Simulation summary

formula, symmetry, system, functional, result
monoclinic tin(II) tetrachloroaluminate, "C2/c, monoclinic", (101) surface plane, r²SCAN+rVV10, γ_surf 0.1 J m-2
YMgNiPd, F-43m, -, r2SCAN, plasma frequency 5.94 eV; rms Fermi velocity ⟨v_F²⟩^(1/2) 6.39 ×10⁵ m/s; ρ·λ 9.28 ×10⁻¹⁶ Ω m²